* Ca3Ag4Sn7 (C2/m): DFT-r2SCAN number of 4d electrons per silver atom in filled states 9.8, centre of gravity of the occupied Ag 4d states with respect to the Fermi energy -5.33 eV, number of 5s electrons per tin atom in filled states 1.6, centre of gravity of the occupied Sn 5s states with respect to the Fermi energy -7.32 eV, number of 5p electrons per tin atom in filled states 3.1, centre of gravity of the occupied Sn 5p states with respect to the Fermi energy -2.94 eV
* Mn5Co6Ge (Immm): DFT-r2SCAN number of 4p electrons per germanium atom in filled states 3.3, centre of gravity of the occupied Ge 4p states with respect to the Fermi energy -4.42 eV
* Zr3Pd2In (P4/mmm): DFT-r2SCAN number of 5p electrons per indium atom in filled states 2.3, centre of gravity of the occupied In 5p states with respect to the Fermi energy -2.66 eV
* CaZrPt2As2 (P63/mmc): DFT-r2SCAN number of 4d electrons per zirconium atom in filled states 2.8, centre of gravity of the occupied Zr 4d states with respect to the Fermi energy -2.96 eV, number of 5d electrons per platinum atom in filled states 9.0, centre of gravity of the occupied Pt 5d states with respect to the Fermi energy -3.79 eV, number of 4s electrons per arsenic atom in filled states 1.7, centre of gravity of the occupied As 4s states with respect to the Fermi energy -11.57 eV
* La2Cu4Ga3Al (P-4m2): DFT-r2SCAN number of 5d electrons per lanthanum atom in filled states 2.2, centre of gravity of the occupied La 5d states with respect to the Fermi energy -2.26 eV, number of 4f electrons per lanthanum atom in filled states 0.2, centre of gravity of the occupied La 4f states with respect to the Fermi energy -1.70 eV, number of 3d electrons per copper atom in filled states 9.7, centre of gravity of the occupied Cu 3d states with respect to the Fermi energy -3.23 eV
* Y2Pt3Al4Si (P-4m2): DFT-r2SCAN number of 4d electrons per yttrium atom in filled states 2.0, centre of gravity of the occupied Y 4d states with respect to the Fermi energy -2.53 eV, number of 5d electrons per platinum atom in filled states 9.0, centre of gravity of the occupied Pt 5d states with respect to the Fermi energy -4.01 eV, number of 3p electrons per aluminum atom in filled states 2.2, centre of gravity of the occupied Al 3p states with respect to the Fermi energy -3.64 eV
* BaNdCuO2(BO3) (P4bm): r²SCAN+U number of 5p electrons per barium atom in filled states 5.9, occupied Ba 5p band centre relative to the VBM -11.31 eV, number of 5d electrons per neodymium atom in filled states 1.2, occupied Nd 5d band centre relative to the VBM -3.27 eV, number of 3d electrons per copper atom in filled states 9.2, occupied Cu 3d band centre relative to the VBM -3.58 eV
* Ca6PdAg2 (Immm): DFT-r2SCAN number of 4d electrons per palladium atom in filled states 9.7, centre of gravity of the occupied Pd 4d states with respect to the Fermi energy -2.51 eV, number of 4d electrons per silver atom in filled states 9.9, centre of gravity of the occupied Ag 4d states with respect to the Fermi energy -5.27 eV
* Y4Ni3Pt (Pmm2): DFT-r2SCAN number of 4d electrons per yttrium atom in filled states 2.1, centre of gravity of the occupied Y 4d states with respect to the Fermi energy -2.14 eV, number of 3d electrons per nickel atom in filled states 8.9, centre of gravity of the occupied Ni 3d states with respect to the Fermi energy -1.73 eV, number of 5d electrons per platinum atom in filled states 9.0, centre of gravity of the occupied Pt 5d states with respect to the Fermi energy -3.80 eV
* Mg3CoAl3Ge2 (P-62m): DFT-r2SCAN number of 4p electrons per germanium atom in filled states 3.6, centre of gravity of the occupied Ge 4p states with respect to the Fermi energy -2.93 eV
* Y6Si2SbTe3 (C2/m): r²SCAN+rVV10 number of 4d electrons per yttrium atom in filled states 2.0, centre of gravity of the occupied Y 4d states with respect to the Fermi energy -2.87 eV, number of 3p electrons per silicon atom in filled states 3.3, centre of gravity of the occupied Si 3p states with respect to the Fermi energy -1.75 eV, number of 5s electrons per antimony atom in filled states 1.5, centre of gravity of the occupied Sb 5s states with respect to the Fermi energy -9.71 eV
* Cs2RbK3H6 (C2/m): r²SCAN+rVV10 number of 5p electrons per cesium atom in filled states 6.0, occupied Cs 5p band centre relative to the VBM -8.31 eV, number of 4p electrons per rubidium atom in filled states 6.0, occupied Rb 4p band centre relative to the VBM -10.75 eV, number of 3p electrons per potassium atom in filled states 6.0, occupied K 3p band centre relative to the VBM -13.15 eV
* C10H13NO (P21): r²SCAN+rVV10 number of 2p electrons per nitrogen atom in filled states 3.8, occupied N 2p band centre relative to the VBM -4.71 eV
* Sr2GaTaO6 (C2/m): DFT-r2SCAN number of 4s electrons per gallium atom in filled states 0.5, occupied Ga 4s band centre relative to the VBM -6.21 eV, number of 4p electrons per gallium atom in filled states 0.7, occupied Ga 4p band centre relative to the VBM -3.95 eV, number of 5d electrons per tantalum atom in filled states 2.4, occupied Ta 5d band centre relative to the VBM -3.57 eV
* FeNiIrZn (I-4m2): DFT-r2SCAN number of 3d electrons per zinc atom in filled states 9.9, centre of gravity of the occupied Zn 3d states with respect to the Fermi energy -7.37 eV
* (N2H6)(HPO3F)2 (C2/c): r²SCAN+rVV10 number of 2p electrons per nitrogen atom in filled states 3.8, occupied N 2p band centre relative to the VBM -6.55 eV, number of 1s electrons per hydrogen atom in filled states 0.4, occupied H 1s band centre relative to the VBM -6.96 eV, number of 3p electrons per phosphorus atom in filled states 1.1, occupied P 3p band centre relative to the VBM -4.82 eV
* Ca3PdN (Pmma): DFT-r2SCAN number of 4d electrons per palladium atom in filled states 9.7, centre of gravity of the occupied Pd 4d states with respect to the Fermi energy -2.52 eV, number of 2p electrons per nitrogen atom in filled states 4.9, centre of gravity of the occupied N 2p states with respect to the Fermi energy -2.26 eV
* Gd2YNi3Al3 (Amm2): DFT-r2SCAN number of 3d electrons per nickel atom in filled states 8.9, centre of gravity of the occupied Ni 3d states with respect to the Fermi energy -1.92 eV, number of 3p electrons per aluminum atom in filled states 2.3, centre of gravity of the occupied Al 3p states with respect to the Fermi energy -2.60 eV
* BaAgTeF (P4/nmm): r²SCAN+rVV10 number of 4d electrons per silver atom in filled states 9.9, occupied Ag 4d band centre relative to the VBM -4.01 eV, number of 5p electrons per barium atom in filled states 6.0, occupied Ba 5p band centre relative to the VBM -12.97 eV, number of 5s electrons per tellurium atom in filled states 1.8, occupied Te 5s band centre relative to the VBM -10.85 eV
* C18H28FeN14O2Se2 (P-1): r²SCAN+rVV10 number of 3d electrons per iron atom in filled states 6.6, occupied Fe 3d band centre relative to the VBM -0.97 eV, number of 2p electrons per carbon atom in filled states 2.5, occupied C 2p band centre relative to the VBM -6.43 eV, number of 2p electrons per oxygen atom in filled states 5.0, occupied O 2p band centre relative to the VBM -5.11 eV
* In3Sn2Bi (P21/m): DFT-r2SCAN number of 5s electrons per indium atom in filled states 1.3, centre of gravity of the occupied In 5s states with respect to the Fermi energy -4.92 eV, number of 5p electrons per indium atom in filled states 1.8, centre of gravity of the occupied In 5p states with respect to the Fermi energy -3.54 eV, number of 5s electrons per tin atom in filled states 1.5, centre of gravity of the occupied Sn 5s states with respect to the Fermi energy -6.80 eV
* Mg4RhPtSi2 (P-6m2): DFT-r2SCAN number of 4d electrons per rhodium atom in filled states 8.7, centre of gravity of the occupied Rh 4d states with respect to the Fermi energy -3.12 eV, number of 5d electrons per platinum atom in filled states 9.2, centre of gravity of the occupied Pt 5d states with respect to the Fermi energy -4.73 eV, number of 3p electrons per silicon atom in filled states 3.6, centre of gravity of the occupied Si 3p states with respect to the Fermi energy -3.74 eV
* Sc4Al3 (P6/mmm): DFT-r2SCAN number of 3d electrons per scandium atom in filled states 1.9, centre of gravity of the occupied Sc 3d states with respect to the Fermi energy -0.95 eV, number of 3p electrons per aluminum atom in filled states 2.5, centre of gravity of the occupied Al 3p states with respect to the Fermi energy -2.62 eV
* Y2FeIr3P4 (P-4m2): DFT-r2SCAN number of 3p electrons per phosphorus atom in filled states 3.6, centre of gravity of the occupied P 3p states with respect to the Fermi energy -5.27 eV
* BaPtZn2Sn (I4mm): DFT-r2SCAN number of 5p electrons per barium atom in filled states 6.0, centre of gravity of the occupied Ba 5p states with respect to the Fermi energy -13.45 eV, number of 5d electrons per platinum atom in filled states 9.4, centre of gravity of the occupied Pt 5d states with respect to the Fermi energy -2.87 eV, number of 3d electrons per zinc atom in filled states 10, centre of gravity of the occupied Zn 3d states with respect to the Fermi energy -7.24 eV
* Y3PdAl3Sn2 (P-62m): DFT-r2SCAN number of 4d electrons per yttrium atom in filled states 2.2, centre of gravity of the occupied Y 4d states with respect to the Fermi energy -2.46 eV, number of 4d electrons per palladium atom in filled states 9.2, centre of gravity of the occupied Pd 4d states with respect to the Fermi energy -4.04 eV, number of 3p electrons per aluminum atom in filled states 2.2, centre of gravity of the occupied Al 3p states with respect to the Fermi energy -3.40 eV
* Zr2Au2InAl (Pm): DFT-r2SCAN number of 5p electrons per indium atom in filled states 2.6, occupied In 5p band centre relative to the VBM -1.97 eV, number of 3p electrons per aluminum atom in filled states 2.6, occupied Al 3p band centre relative to the VBM -2.01 eV
* Mg2Ir5GaSi2 (P4/mbm): DFT-r2SCAN number of 5d electrons per iridium atom in filled states 8.3, centre of gravity of the occupied Ir 5d states with respect to the Fermi energy -3.05 eV, number of 4s electrons per gallium atom in filled states 1.2, centre of gravity of the occupied Ga 4s states with respect to the Fermi energy -7.64 eV, number of 4p electrons per gallium atom in filled states 2.4, centre of gravity of the occupied Ga 4p states with respect to the Fermi energy -4.16 eV
* NaVF3 (Pnma): r²SCAN+U number of 3d electrons per vanadium atom in filled states 3.4, occupied V 3d band centre relative to the VBM -0.76 eV, number of 2p electrons per fluorine atom in filled states 5.7, occupied F 2p band centre relative to the VBM -6.25 eV
* Cr2Ni6Pd (C2/m): DFT-r2SCAN number of 3d electrons per chromium atom in filled states 5.1, centre of gravity of the occupied Cr 3d states with respect to the Fermi energy -2.23 eV, number of 3d electrons per nickel atom in filled states 8.8, centre of gravity of the occupied Ni 3d states with respect to the Fermi energy -1.92 eV, number of 4d electrons per palladium atom in filled states 9.3, centre of gravity of the occupied Pd 4d states with respect to the Fermi energy -3.82 eV
* TbFe2Al10 (Cmcm): DFT-r2SCAN number of 5d electrons per terbium atom in filled states 2.4, centre of gravity of the occupied Tb 5d states with respect to the Fermi energy -2.66 eV, number of 3d electrons per iron atom in filled states 7.2, centre of gravity of the occupied Fe 3d states with respect to the Fermi energy -1.58 eV, number of 3p electrons per aluminum atom in filled states 2.2, centre of gravity of the occupied Al 3p states with respect to the Fermi energy -4.02 eV
* U2AsN2 (P-3m1): DFT-r2SCAN number of 6d electrons per uranium atom in filled states 2.0, centre of gravity of the occupied U 6d states with respect to the Fermi energy -3.91 eV, number of 5f electrons per uranium atom in filled states 2.7, centre of gravity of the occupied U 5f states with respect to the Fermi energy -1.37 eV, number of 4s electrons per arsenic atom in filled states 1.4, centre of gravity of the occupied As 4s states with respect to the Fermi energy -10.38 eV